Simulation summary

compound	symmetry	method	result
tetragonal magnesium cadmium mercury telluride MgCd2HgTe4	I-4	SCAN+rVV10	unit-cell volume (16 atoms) 543.2 Å³
trigonal magnesium protactinium plutonium oxide MgPaPuO6	P-31c	r²SCAN+U	unit cell volume 241.2 Å³; number of formula units Z 2
CsRb2Na15As6	P31m	PET-OMAD-S+D3(BJ) (machine-learned potential)	unit cell volume 630.9 Å³; number of atoms in the cell 24
trigonal V6MoTc2 intermetallic	P-3m1	r2SCAN meta-GGA	cell volume (Z = 1) 122.2 Å³; volume per atom 13.58 Å³